Computed values

According to MACE-MPA-0 (machine-learned potential), CuLa$_{2}$Pt [Amm2, no. 38] has a conventional cell volume (Z = 2) of 203.7 Å³. At the DFT (PBE) level, ordered LiGa$_{0.5}$In$_{0.5}$O$_{2}$ [C222$_{1}$, no. 20] shows a unit-cell volume (32 atoms) of 407.0 Å³ and a volume per atom of 12.72 Å³. At the r2SCAN meta-GGA level, PtSi [P4/nmm] shows a conventional cell volume of 58.18 Å³, a number of atoms in the cell of 4 and a volume per atom of 14.54 Å³. At the PET-OMAD-S (machine-learned potential) level, fcc Zr shows a cell volume V of 88.84 Å³, a number of atoms in the cell of 4 and a volume per atom of 22.21 Å³.